{"formula": "monoclinic HfTiGeSi₃", "sg": "C2", "xc": "MACE-MPA-0 (machine-learned potential)", "volume of the unit cell [Å³]": 187.4, "number of atoms in the cell": 12}
{"formula": "trigonal Ru₇Rh₂", "sg": "P3̄1m", "xc": "r2SCAN+SOC", "volume of the unit cell [Å³]": 122.3, "number of atoms in the cell": 9}
{"formula": "monoclinic Ba₂Bi₂O₅", "sg": "P2₁/c", "xc": "SevenNet-l3i5 (machine-learned potential)", "unit cell volume [Å³]": 359.5, "number of formula units Z": 2}
{"formula": "trigonal Ta₂W₂Se₅Te₃", "sg": "P3m1", "xc": "PBE+D3(BJ)", "cell volume V [Å³]": 264.4, "number of formula units Z": 1, "volume per atom [Å³]": 22.03}
{"formula": "Cr5B2P", "sg": "I4/mcm", "xc": "DFT-r2SCAN", "volume of the unit cell [Å³]": 321.9, "number of atoms in the cell": 32}
{"formula": "rhombohedral Ba₂MgN₆Si₆O₆", "sg": "R3̄", "xc": "DFT-HSE06", "unit cell volume (hexagonal axes) [Å³]": 884.9, "number of formula units Z": 3}
{"formula": "rhombohedral MgNi₄Al₃", "sg": "R3̄m", "xc": "DFT-r2SCAN", "cell volume (hexagonal axes) [Å³]": 291.4, "number of atoms in the cell": 24, "volume per atom [Å³]": 12.14}
{"formula": "cubic Hf3N4", "sg": "I-43d", "xc": "BEEF-vdW", "cell volume V [Å³]": 306.0, "number of formula units Z": 4, "volume per atom [Å³]": 10.93}